First-principles data

When cubic perovskite CsPbCl3 is calculated with GGA-PBE, the cell volume is 187.5 Å³, the number of formula units Z is 1 and the volume per atom is 37.51 Å³.

We ran r²SCAN on rhombohedral Ag2CuBrCl3 (space group R-3m, No. 166) and found that its cell volume (hexagonal axes, Z = 6) is 962.2 Å³.

We ran GGA-PBEsol on VFe2Pb3 (space group Cmmm) and found that its cell volume is 235.0 Å³ and its number of atoms in the cell is 12.

We ran r²SCAN+U on orthorhombic KU3O9 (space group Cmmm, No. 65) and found that its cell volume is 470.3 Å³ and its number of formula units Z is 2.

When rhombohedral PdRu6 (space group R-3m, No. 166) is calculated with HSE, the cell volume (hexagonal axes, Z = 3) is 282.8 Å³ and the volume per atom is 13.47 Å³.

We ran r²SCAN+U on hexagonal Mg2Mn3O8 (space group P63mc, No. 186) and found that its cell volume is 264.9 Å³ and its number of atoms in the cell is 26.

When KLuZr2O6 (space group Pmm2) is calculated with r²SCAN, the cell volume is 146.5 Å³ and the number of atoms in the cell is 10.

When hexagonal ScAlO3 (space group P63/mmc, No. 194) is calculated with r²SCAN, the cell volume (Z = 2) is 111.7 Å³.

When monoclinic K2ThSnS4 (space group P2/m, No. 10) is calculated with r²SCAN+SOC, the cell volume (Z = 1) is 225.0 Å³.

We ran r²SCAN+rVV10 on hexagonal RbB4CN3 (space group P-6m2, No. 187) and found that its cell volume (Z = 1) is 133.6 Å³ and its volume per atom is 14.84 Å³.

When CaTiPt6 (space group P4/mmm) is calculated with GGA-PBEsol, the cell volume (8 atoms) is 124.7 Å³.

We ran GGA-PBE on Gd3AlC (space group Pm-3m) and found that its cell volume is 120.4 Å³ and its number of formula units Z is 1.